First-principles data

Compound, Space group, Theory, Result
L12 Ag3In, -, PBEsol, cell volume V (4 atoms) 70.85 Å³
PtSi, P63/mmc, PBEsol, unit-cell volume (4 atoms) 62.68 Å³
Pb2ZrHfO6, I4mm, SevenNet-l3i5 (machine-learned potential), cell volume V 297.1 Å³; number of formula units Z 2; volume per atom 14.86 Å³
Li4Cu4O5, I4mm, r2SCAN, volume of the unit cell 269.9 Å³; number of atoms in the cell 26
Sc2Pt3Zn, P4/mmm, r2SCAN, unit-cell volume 98.88 Å³; number of atoms in the cell 6; volume per atom 16.48 Å³
Au, Im-3m, PBE, volume of the conventional unit cell (2 atoms) 35.91 Å³
BiOsO4, C2/c, r2SCAN, conventional cell volume 303.8 Å³; number of formula units Z 4
In4GaP2As3, R3m, MACE-MPA-0 (machine-learned potential), "volume of the conventional unit cell (hexagonal axes, 30 atoms) 821.6 Å³"